DFT results

K₃Pr₂TbSe₆ (space group C2/m, no. 12); r²SCAN+rVV10; nearest neighbours (Tb–Se): 2.90 Å; nearest neighbours (Pr–Se): 2.99 Å; nearest neighbours (K–Se): 3.27 Å
YPd₂B (space group P6₂22, no. 180); DFT (r2SCAN); nearest neighbours (Pd–B): 2.08 Å; nearest neighbours (Y–B): 2.96 Å